First-principles data

crystal & space group & system & method & remark & extinction ratio of the wire-grid polariser at a wavelength of 248 nm [dB] & refractive index n of the film at 248 nm & optical constant k of the film at 248 nm \\
\hline
As$_4$S$_3$Sc$_8$ & #12 & gap: HSE06, wavelength: 248, period: 100, width: 30, height: 150 & an index that was given by hand & with an index that was given by hand & 26.3 & 2.08 & 1.56 \\